According to r2SCAN+rVV10, monoclinic Ba₂CuPdO₄ in C2/m has a unit cell volume (Z = 2) of 263.5 Å³ and a volume per atom of 16.47 Å³.

At the DFT (PBE) level, orthorhombic MnPBr in Pca2₁ (remark: not the ground state) shows a unit cell volume of 204.7 Å³ and a number of atoms in the cell of 12.

At the DFT (r2SCAN) level, hexagonal Mg₃ZnIn₂ in P6̄2m shows a unit cell volume of 130.4 Å³ and a number of formula units Z of 1.

According to HSEsol+SOC, tetragonal TiVZn₄ in P4/mmm has a unit cell volume of 83.23 Å³, a number of formula units Z of 1 and a volume per atom of 13.87 Å³.

At the DFT (r2SCAN) level, orthorhombic NaCu₃F₆ in Cmmm shows a unit cell volume of 245.2 Å³ and a number of atoms in the cell of 20.

According to DFT (PBEsol), orthorhombic IrPt₂Ni in Pmmm has a unit cell volume (Z = 1) of 54.89 Å³.

According to r2SCAN+rVV10, C18H12Cl2N2O in P-1 has a unit cell volume of 738.5 Å³ and a number of formula units Z of 2.

According to DFT (PBEsol), tetragonal MgBeGe₂P₄ in I4̄ has a unit cell volume (16 atoms) of 312.6 Å³.

At the DFT (PBE) level, monoclinic TaNb₃P₄ in C2/m shows a unit cell volume of 262.4 Å³ and a number of formula units Z of 2.

According to DFT (r2SCAN), tetragonal Ni₂AuHg₂ZnGa in I4mm has a unit cell volume of 218.7 Å³ and a number of atoms in the cell of 14.

At the DFT (PBEsol) level, scheelite-type barium tungsten oxide shows a unit cell volume of 394.7 Å³ and a number of formula units Z of 4.

According to DFT (r2SCAN), orthorhombic Ag₂Au₃Zn₃ in Immm has a unit cell volume of 256.6 Å³ and a number of formula units Z of 2.

According to DFT (PBEsol), trigonal Cd₃Hg₃S₂Se₄ in P3m1 has a unit cell volume of 327.8 Å³ and a number of atoms in the cell of 12.

According to DFT (r2SCAN), triclinic Fe₈Ga₂AlZn in P1̄ has a unit cell volume (12 atoms) of 146.9 Å³.

At the PBE+D3(BJ) level, rock-salt AgCl in Fm-3m shows a unit cell volume of 167.4 Å³ and a number of atoms in the cell of 8.

At the r2SCAN+rVV10 level, monoclinic Pb₂MgO₂Cl₂ in C2/m shows a unit cell volume of 280.8 Å³, a number of formula units Z of 2 and a volume per atom of 20.06 Å³.

According to DFT (PBEsol), tetragonal strontium tin oxide has a unit cell volume (20 atoms) of 263.8 Å³ and a volume per atom of 13.19 Å³.

According to r2SCAN+rVV10, BaSi3P2S4 in P21 has a unit cell volume of 444.4 Å³ and a number of atoms in the cell of 20.

At the r2SCANh level, CsCl-type LuPd in Pm-3m shows a unit cell volume (Z = 1) of 39.98 Å³.

At the hybrid DFT (HSE06) level, Ta4ZrVN6 in P-6 shows a unit cell volume (12 atoms) of 133.6 Å³ and a volume per atom of 11.14 Å³.

At the DFT (r2SCAN) level, pyrochlore yttrium hafnate shows a unit cell volume (Z = 8) of 1143 Å³.

At the DFT (r2SCAN) level, CaZrSi6O15·2H2O in C2/m shows a unit cell volume (Z = 4) of 1494 Å³ and a volume per atom of 12.88 Å³.

According to DFT (r2SCAN), TlTiSbO6 in P312 has a unit cell volume of 110.4 Å³ and a number of atoms in the cell of 9.

According to DFT (PBEsol), ZrTiCl5F in I4mm (remark: not the ground state) has a unit cell volume of 425.3 Å³ and a number of atoms in the cell of 16.